{"compound": "La12Co6Pb", "space_group": "Im-3", "method": "r2SCAN+DMFT at 600 K with a fixed double counting", "magnetic ions' share of the states at the poorer edge of the gap by DMFT, taken as 0 if there is no gap or a wide band sets it [%]": 0.00, "electronic heat capacity coefficient by DMFT [mJ/(mol K²)]": 19.6}
{"compound": "V6SbP", "space_group": "F4_132, No. 210", "system": "double counting: fixed, bands: pbesol, kelvin: 600", "method": "PBEsol+DMFT at 600 K with a fixed double counting", "magnetic ions' share of the states at the poorer edge of the gap by DMFT, taken as 0 if there is no gap or a wide band sets it [%]": 0.00, "electronic heat capacity coefficient by DMFT [mJ/(mol K²)]": 8}
{"compound": "Co2Ga3", "space_group": "I4/mmm, No. 139", "system": "double counting: fixed, bands: pbesol, kelvin: 600", "method": "PBEsol+DMFT at 600 K with a fixed double counting", "magnetic ions' share of the states at the poorer edge of the gap by DMFT, taken as 0 if there is no gap or a wide band sets it [%]": 0.00, "electronic heat capacity coefficient by DMFT [mJ/(mol K²)]": 19.5}
{"compound": "ScZr8Co9Ni3Sn9", "space_group": "P31m, No. 157", "system": "double counting: fixed, bands: r2scan, kelvin: 600", "method": "r2SCAN+DMFT at 600 K with a fixed double counting", "magnetic ions' share of the states at the poorer edge of the gap by DMFT, taken as 0 if there is no gap or a wide band sets it [%]": 0.00, "electronic heat capacity coefficient by DMFT [mJ/(mol K²)]": 153}
{"compound": "BaNi2Cu3", "space_group": "Cmcm, No. 63", "method": "PBEsol+DMFT at 600 K with a fixed double counting", "magnetic ions' share of the states at the poorer edge of the gap by DMFT, taken as 0 if there is no gap or a wide band sets it [%]": 0.00, "electronic heat capacity coefficient by DMFT [mJ/(mol K²)]": 14.52}
{"compound": "Ti3Mn4Al", "space_group": "Im-3m, No. 229", "system": "double counting: fixed, bands: pbesol, kelvin: 600", "method": "PBEsol+DMFT at 600 K with a fixed double counting", "magnetic ions' share of the states at the poorer edge of the gap by DMFT, taken as 0 if there is no gap or a wide band sets it [%]": 0.00, "electronic heat capacity coefficient by DMFT [mJ/(mol K²)]": 56.8}
{"compound": "O-phase Ti2NbAl", "method": "PBEsol+DMFT at 600 K with a fixed double counting", "magnetic ions' share of the states at the poorer edge of the gap by DMFT, taken as 0 if there is no gap or a wide band sets it [%]": 0.00, "electronic heat capacity coefficient by DMFT [mJ/(mol K²)]": 8.08}